{"compound": "RhTe6Br3", "space_group": "R-3c", "method": "r2SCAN+D4", "volume of the unit cell (hexagonal axes) [Å³]": 1877, "number of formula units Z": 6, "volume per atom [Å³]": 31.29}
{"compound": "Na2LiS3", "space_group": "Amm2", "method": "PET-OMat-S (machine-learned potential)", "unit cell volume (24 atoms) [Å³]": 505.2}